First-principles data

Q: What does r2SCAN meta-GGA give for CaAg₆Sn₂ (No. 123) (remark: metallic, and in good metals electrons carry most of the heat)?
A: The ratio of bulk modulus to shear modulus is 4.33, the longitudinal wave velocity is 3.39 km s⁻¹, the speed of sound (transverse waves) is 1.43 km s⁻¹, the mean sound speed is 1.61 km s⁻¹, the Debye temperature is 173 K and the minimum lattice thermal conductivity κ_min is 0.45 W/mK.

Task: estimate the PBEsol+DMFT result for Heusler LiRhGa₂.
Answer: largest paramagnetic-state d-shell local moment at long times 0.037 μ_B, maximum equal-time d-shell moment 1.131 μ_B and quasiparticle mass enhancement 1.043

Task: estimate the r²SCAN+rVV10 result for ZnBe₄Se₅(120) (No. 82).
Answer: surface ionisation energy 6.20 eV

Q: What does r²SCAN+rVV10 give for Th₃AuAsSe(010) (No. 44)?
A: The specific surface energy is 1.15 J/m2.

Q: What does HSE06 hybrid DFT give for Np₂ZrS₆ (No. 12)?
A: The calculated minimum direct band gap is 1.90 eV.

Q: What does r²SCAN+rVV10 with HSE06 band edges give for lanthanum at the mercury position (LaHg) in HgCd₃Te₄ (No. 215) (in the growth that favours it most) (remark: further charges may be stable)?
A: The E_form (E_F at midgap) is 1.56 eV.

Task: estimate the r2SCAN meta-GGA result for BaPdSi4 (C2/m).
Answer: single-crystal elastic constant C44 47.1 GPa, single-crystal elastic constant C55 42.8 GPa, single-crystal elastic constant C66 67.5 GPa, single-crystal elastic constant C15 8.6 GPa, single-crystal elastic constant C25 5.7 GPa and single-crystal elastic constant C35 3.5 GPa

Q: What does r²SCAN+rVV10 give for RbKNaAs (No. 164)?
A: The volume is 33.3 Å³ per atom.

Q: What does r²SCAN+rVV10 give for a film of tetragonal Pb₂ZrTiO₆(110) [perovskite (100)] on tetragonal AgAlS₂(101)?
A: The work per unit area to separate the interface into two free surfaces is 1.37 J/m2, the shortest film–substrate distance is 1.74 angstrom and the interface dipole potential step ΔV is -2.10 eV.

Task: estimate the r²SCAN with HSE06 band edges result for a sulfur vacancy defect (VS) in SrCa₅S₆ (No. 12) (site 8j at 0.24 0.33 0.75) (remark: further charges may be stable).
Answer: ZPL energy for hole capture by the +1 charge state 1.74 eV and ⟨ħω⟩ (h⁺ capture, initial q = +1) 28 meV

Task: estimate the r2SCAN meta-GGA result for VMn₂Co₃B₃(001) (No. 51).
Answer: specific surface energy 3.00 J/m2

Task: estimate the r2SCAN meta-GGA result for BaAuIn₂Sn (No. 44).
Answer: number of 5p electrons per indium atom in filled states 2.3, band center ε_5p − E_F of occupied In states -2.86 eV, number of 5s electrons per tin atom in filled states 1.5, band center ε_5s − E_F of occupied Sn states -7.14 eV, number of 5p electrons per tin atom in filled states 2.9 and band center ε_5p − E_F of occupied Sn states -2.83 eV